{"formula": "orthorhombic Pd2NdGe", "sg": "Pnma", "xc": "DFT (r2SCAN)", "bulk modulus [GPa]": 117}